DFT results

According to LDA, V3TiS2Se4Te2 (space group P3m1) (remark: another spin order may be lower) has a total spin moment per formula unit of 1.94 μB.
According to r2SCAN, the rubidium mercury zinc fluoride RbHgZnF6 (space group P4_2/mmc) has a total spin moment per formula unit of 0.00 μB.
At the r2SCAN level, L12 FePt3 (space group Pm-3m) (remark: not the ground state) shows a total spin moment per formula unit of 4.70 μB.
According to SOGGA11-X, iron orthotantalate (FeTaO4) (space group F222) has a total spin moment per formula unit of 0.00 μB.
At the PBEsol level, Sc4Ge2C (space group I4/mmm) shows a total spin moment per formula unit of 0.00 μB.
At the r2SCAN level, MnCo2Zn intermetallic (space group Imm2) shows a total spin moment per formula unit of 6.94 μB.
At the r2SCAN level, the silver beryllium tin sulfide Ag2BeSnS4 (space group I-42m) shows a total spin moment per formula unit of 0.00 μB.
According to PBE+D3(BJ), W3ReS4Se4 (space group P-6m2) (remark: another spin order may be lower) has a total spin moment per formula unit of 0.51 μB.